| compound | symmetry | functional | result |
|---|---|---|---|
| Co4Ni2AlIn5 | I4/mmm | vdW-DF-cx | cell volume V 348.4 Å³; number of atoms in the cell 24 |
| La2SnO | P4/nmm | HSE06 | cell volume V (8 atoms) 211.6 Å³; volume per atom 26.45 Å³ |
| monoclinic Na2LaAg(BO3)2 | P2_1/c | HSE06 | unit cell volume 653.3 Å³; number of formula units Z 4 |
| cubic Sc4CoZn3 | Im-3m | r²SCAN | conventional cell volume (16 atoms) 285.9 Å³ |